Within r²SCAN, CoPt2Cu (R-3m) is found to have a cell volume (hexagonal axes) of 162.6 Å³ and a number of atoms in the cell of 12.
GeSi5C6 (P3m1) was studied in PET-OMat-S (machine-learned potential), where its unit cell volume (Z = 1) equals 129.1 Å³.
Within r2SCAN+rVV10, PbTaS2 (P6_3/mmc) is found to have a unit cell volume (8 atoms) of 172.4 Å³ and a volume per atom of 21.55 Å³.
Pd4Te (P-42_1c) was studied in PET-MAD-S 1.6 (machine-learned potential), where its volume of the conventional unit cell equals 171.4 Å³ and its number of atoms in the cell equals 10.
Within r2SCAN+rVV10, Li2MgTiO4 (I-4m2) is found to have a unit cell volume of 140.3 Å³ and a number of atoms in the cell of 16.
PbFCl-type lanthanum fluorosulfide was studied in r2SCAN+rVV10, where its cell volume V (6 atoms) equals 113.2 Å³.
perovskite CsCaH3 (Pm-3m) was studied in GGA-PBE, where its cell volume (Z = 1) equals 98.85 Å³.
In4Ga4S3Se5 (Pm) was studied in PET-OMAD-S+D3(BJ) (machine-learned potential), where its cell volume V equals 387.4 Å³ and its number of formula units Z equals 1.
Within r²SCAN, LaPdCuGa (R3m) is found to have a unit cell volume (hexagonal axes) of 243.2 Å³ and a number of formula units Z of 3.
Within MACE-MPA-0 (machine-learned potential), Fe2P2O7 (C2/m) (remark: doubtful: it relaxed to a cell whose proportions differ from the given one's by over 8%) is found to have a cell volume of 253.5 Å³ and a number of formula units Z of 2.
Within PET-OMat-S+D3(BJ) (machine-learned potential), ZnCl2 (zinc chloride) (R-3m) is found to have a volume of the conventional unit cell (hexagonal axes) of 191.5 Å³ and a number of formula units Z of 3.
La2YAl3O9 (P-3m1) was studied in r²SCAN, where its cell volume V (Z = 1) equals 158.6 Å³.
Within HSE12s+SOC, Y4NO3 (Pm-3m) is found to have a cell volume V of 109.8 Å³ and a number of formula units Z of 1.
MgCdZnS3 (Cm) was studied in r²SCAN, where its cell volume V equals 269.0 Å³, its number of formula units Z equals 2 and its volume per atom equals 22.42 Å³.
Li2AuGe (F-43m) was studied in r²SCAN, where its unit cell volume (16 atoms) equals 236.0 Å³.
MnTe (manganese telluride) (P-3m1) was studied in r²SCAN, where its unit cell volume (Z = 2) equals 126.4 Å³.
Sr3Cu2Cd2P4 (P-3m1) was studied in r²SCAN, where its volume of the unit cell equals 243.4 Å³ and its number of formula units Z equals 1.
Within PBE+U+D3(BJ)-ATM, ScCu2GaO4 (P-3m1) is found to have a unit cell volume of 96.37 Å³, a number of atoms in the cell of 8 and a volume per atom of 12.05 Å³.
Within LDA, YHg (Fm-3m) is found to have a unit-cell volume (Z = 4) of 213.1 Å³.
Within HSE, Cs7Sc4VS12 (P3m1) is found to have a volume of the unit cell of 705.6 Å³ and a number of atoms in the cell of 24.
Within r2SCAN+SOC, Lu3ScB8 (P6/mmm) is found to have a cell volume V (12 atoms) of 129.9 Å³.
LiNi2Ge (Immm) was studied in HISS, where its unit cell volume equals 87.08 Å³ and its number of formula units Z equals 2.
SnSbF (P-6m2) was studied in LDA, where its volume of the unit cell equals 59.19 Å³ and its number of formula units Z equals 1.
Within r2SCAN+rVV10, BaMg2Bi2 (I4/mmm) is found to have a cell volume (10 atoms) of 320.5 Å³.
Within r2SCAN+D3(BJ), AuBS2 (I-42d) is found to have a unit cell volume of 252.5 Å³, a number of formula units Z of 4 and a volume per atom of 15.78 Å³.
Within r2SCAN+U, 6H-Ba3CoSb2O9 is found to have a conventional cell volume (Z = 2) of 432.9 Å³ and a volume per atom of 14.43 Å³.
FeCoAl2 (Fm-3m) was studied in SevenNet-0 (machine-learned potential), where its cell volume equals 187.3 Å³ and its number of formula units Z equals 4.
Within r²SCAN, MgTi2N3 (Pnma) is found to have a conventional cell volume of 229.0 Å³ and a number of formula units Z of 4.
Within PET-OMat-S (machine-learned potential), GeSi3 (C2/m) is found to have a unit cell volume (16 atoms) of 338.1 Å³.
Tb2O3 (C2/m) was studied in r²SCAN, where its unit cell volume (Z = 6) equals 418.8 Å³ and its volume per atom equals 13.96 Å³.
ZrNi2P2 (I4/mmm) was studied in r2SCAN+rVV10, where its volume of the conventional unit cell equals 128.0 Å³ and its number of formula units Z equals 2.
MoSeO6 (Pmn2_1) was studied in rev-vdW-DF2, where its unit-cell volume equals 230.6 Å³ and its number of formula units Z equals 2.